Computed values

With r2SCAN, we obtain for stillwellite-type SrBPO$_{5}$ a refractive index n$_{⊥}$ for polarisation normal to c of 1.642 and a refractive index n$_{c}$ (E ∥ c) of 1.661.
With r2SCAN, we obtain for La$_{6}$NiAu$_{2}$ (P2$_{1}$/c, No. 14) a total spin magnetization with SOC of 0.42 μB per formula unit.
Calculations on Ni$_{21}$Sb$_{2}$P$_{6}$ (Fm-3m, No. 225) with r2SCAN yield an unscreened Drude ħω_p of 1.56 eV, a lowest plasmon frequency of 20.48 eV, a solar energy absorption of an opaque layer of 44 %, a visible light transmittance of a 10 nm film of 25 % and an average imaginary part of the interband relative permittivity (800–2500 nm) of 46.
With r²SCAN+rVV10 with HSE06 band edges, we obtain for Cd on In's site in CdInPS (R3m) (in the growth that favours it most) an E$_{form}$ (E$_{F}$ at midgap) of 0.63 eV.
Calculations on a Si$_{2}$CN$_{4}$(100)/SnTe(100) stack with r²SCAN+rVV10 yield an ideal work of separation of 0.707 J/m^2, a shortest nearest-neighbor distance across the interface of 2.14 Å and an interface dipole of 1.11 eV.
Calculations on SrLa$_{2}$ThN$_{4}$ (Fmm2, No. 42) with r²SCAN shifted to the HSE06 gap yield a n (E ∥ a, λ = 589 nm) of 3.19, an index of refraction along b at a wavelength of 589 nm of 3.14 and a c-axis refractive index at 589 nm of 3.07.
Calculations on BaSr3Bi2O (I4mm) with r²SCAN+rVV10 yield an elastic modulus c$_{11}$ of 81.4 GPa, an elastic modulus c$_{12}$ of 24.5 GPa, an elastic modulus c$_{13}$ of 20.9 GPa, an elastic modulus c$_{33}$ of 56.0 GPa, an elastic modulus c$_{44}$ of 21.1 GPa and an elastic modulus c$_{66}$ of 38.2 GPa.
Calculations on ZnMoO$_{4}$ (P2$_{1}$/c, No. 14) (temp. 300 K) with r2SCAN yield a cutoff frequency for 50% of the phonon heat transport of 45 cm^-1 and a cutoff frequency for 90% of the phonon heat transport of 164 cm^-1.
Calculations on SrS$_{3}$O$_{10}$ (P2$_{1}$/c, No. 14) with r2SCAN yield a rigidity modulus of 14.4 GPa, a Young's modulus of 36.2 GPa, a negative ratio of transverse to axial strain of 0.26, a volumetric mass density of 2.68 g/cm^3, a bulk modulus −V(∂P/∂V) of 23.8 GPa and a universal anisotropy index A^U of 0.63.
Calculations on anti-K2NiF4-type Sr$_{4}$Sb$_{2}$O with r²SCAN+rVV10 yield a rigidity modulus of 31.8 GPa, a Young's modulus of 77.8 GPa, a negative ratio of transverse to axial strain of 0.22, a volumetric mass density of 4.79 g/cm^3, a bulk modulus −V(∂P/∂V) of 46.7 GPa and a universal anisotropy index A^U of 0.10.
With r2SCAN, we obtain for MoNiP$_{8}$(10-11) (P-31c, No. 163) (2 P termination above P and, on the other side, 3 P termination above P) a mean surface energy γ of 1.20 J/m^2 and a mean surface stress (f$_{xx}$ + f$_{yy}$)/2 (tension positive) of 1.4 N/m.
With r²SCAN+U, we obtain for Cu3Co3Te2O12 (I213) a site magnetic moment (max.) of 2.59 Bohr magnetons, a magnetic polarization J of 0.16 T and a lowest energy among non-FM spin configurations, referenced to FM of -9 meV per magnetic atom.
Calculations on Zr$_{2}$TaFe$_{6}$ (P-3m1, No. 164) with r2SCAN yield a site magnetic moment (max.) of 2.48 Bohr magnetons, a magnetic polarization J of 1.00 T, a Fermi-level spin polarization magnitude of 6 % and a lowest energy among non-FM spin configurations, referenced to FM of 52 meV per magnetic atom.
Calculations on Au$_{8}$Ag (I4/mmm, No. 139) (uniaxially strained by +1% along [110]) with r2SCAN yield a V/N of 17.8 Å³ per atom.
With r2SCAN, we obtain for a nanosheet of ordered WSe$_{0.5}$Te$_{1.5}$ (P2/m, No. 10) (layer count 4) a direction-averaged hole mass m$_{h}$ (harmonic mean) of 1.444 m_e.
Calculations on Hg(PF$_{6}$)Br (P1, No. 1) with r²SCAN+rVV10 yield an E$_{hull}$ of 0.0 meV atom⁻¹, a cohesive energy of the solid of 3.50 eV atom⁻¹, a volumetric mass density of 5.12 g/cm^3 and a formation energy with SOC of -2.266 eV atom⁻¹.
With r2SCAN, we obtain for SnF$_{4}$ (I4$_{1}$/a, No. 88) an electron effective mass of 0.55 m_e.
Calculations on Sr$_{3}$AlO$_{4}$F (I4/mcm, No. 140) with r2SCAN yield an elastic modulus c$_{11}$ of 155 GPa, an elastic modulus c$_{12}$ of 65.5 GPa, an elastic modulus c$_{13}$ of 65.8 GPa, an elastic modulus c$_{33}$ of 206 GPa, an elastic modulus c$_{44}$ of 71.6 GPa and an elastic modulus c$_{66}$ of 61.8 GPa.
Calculations on holes in BaHI (P4/nmm, No. 129) with HSE06 + spin-orbit coupling yield a thermopower at 300 K for a doping level of 1e+18 cm⁻³ of 444 μV K⁻¹, a thermopower at 300 K for a doping level of 1e+19 cm⁻³ of 251 μV K⁻¹, a thermopower at 300 K for a doping level of 1e+20 cm⁻³ of 95 μV K⁻¹ and a thermopower at 300 K for a doping level of 1e+21 cm⁻³ of 51 μV K⁻¹.
Calculations on Sc$_{2}$Zr$_{2}$Se$_{3}$S$_{3}$ (Pm, No. 6) with PBEsol yield a Voigt–Reuss–Hill shear modulus of 36.85 GPa, a Hill-averaged Young's modulus of 87.39 GPa, a Poisson's ratio (Voigt–Reuss–Hill average) of 0.186, a longitudinal sound velocity v$_{l}$ (polycrystalline) of 4.584 km s⁻¹, a speed of sound (shear waves, polycrystal) of 2.848 km s⁻¹ and a Debye temperature Θ$_{D}$ from the average sound velocity of 332.9 K.
With r²SCAN+rVV10 with HSE06 band edges, we obtain for Si(110) with a NbB(010) overlayer (remark: this method failed a lab check: a barrier's change between two metals on one substrate) an E$_{c}$ − E$_{F}$ at the interface of 0.809 eV and an E$_{F}$ − E$_{v}$ at the interface of 0.307 eV.
Calculations on MgNiPdSn (F-43m) with r2SCAN yield a CIELAB lightness of 68, an a* of 1, a b* coordinate in CIELAB colour space of -15 and a C*$_{ab}$ of 15.
Calculations on NiTi$_{3}$S$_{6}$ (P-31c, No. 163) with r2SCAN yield a percent expansion of the a axis for 1% volume expansion of 0.29 and a relative change in cell parameter c (%) for a relative volume change of 1% of 0.42.
With r²SCAN+rVV10, we obtain for C$_{11}$H$_{10}$Br$_{2}$N$_{4}$ (C2/c, No. 15) a mean Bader effective charge Q$_{B}$ of C of 0.35 e, a mean Bader effective charge Q$_{B}$ of H of 0.15 e, a mean Bader effective charge Q$_{B}$ of N of -1.31 e and a mean Bader effective charge Q$_{B}$ of Br of -0.08 e.
Calculations on Ti$_{4}$VGa$_{3}$ (I4/mcm, No. 140) with PET-OMat-S (machine-learned potential) yield a Voigt–Reuss–Hill shear modulus of 57.12 GPa, a Hill-averaged Young's modulus of 147.9 GPa, an elastic modulus C$_{11}$ of 223.0 GPa, an elastic modulus C$_{12}$ of 78.66 GPa, an elastic modulus C$_{13}$ of 74.43 GPa and an elastic modulus C$_{33}$ of 184.4 GPa.
Calculations on amorphous ZrO2 with r²SCAN+rVV10 (remark: a learned potential made the glass) yield a mean Born effective charge of oxygen of -2.59 e and a mean Born effective charge of zirconium of 5.18 e.
Calculations on NbW$_{2}$MoB$_{4}$ (Amm2, No. 38) with r2SCAN yield a reflectivity at 450 nm of 51 %, a reflectivity at 550 nm of 52 %, a reflectivity at 633 nm of 56 % and a reflectivity at 650 nm of 59 %.
With DD-RSH-CAM, we obtain for a substitutional F impurity at the Se site in ordered ZnSe$_{0.5}$S$_{0.5}$ (P-4m2, No. 115) a (+1/-1) level relative to the valence band maximum of 2.52 eV and a (+1/-1) level's depth below the conduction band minimum of 0.86 eV.
With r2SCAN, we obtain for Bi$_{12}$AlO$_{20}$ (I23, No. 197) a volumetric mass density of 9.19 g/cm^3, an energy above the lowest-energy combination of other phases of 31 meV atom⁻¹, a cohesive energy of the solid of 4.06 eV atom⁻¹ and a total DOS at the Fermi energy of 0.38 per eV per atom.
Calculations on YOAt (P4/nmm, No. 129) with r²SCAN+rVV10 yield a main component V$_{zz}$ of the EFG tensor at At of -3.86 ×10²¹ V/m² and an At quadrupolar asymmetry parameter η$_{Q}$ of 0.00.
Calculations on TaNb$_{2}$Ge$_{2}$ (P4/mbm, No. 127) with r2SCAN yield a density of states at the Fermi level with spin-orbit coupling of 0.55 per eV per atom.
With r²SCAN+D3(BJ)-ATM, we obtain for TiTe$_{2}$S (P2$_{1}$/m, No. 11) a mean density of states in a window of roughly ±0.2 eV centred on E$_{F}$ of 0.244 states/eV per atom.